Simulation summary

F6IrZn (R-3) / r2SCAN / mean electron mass: 19.00 electron masses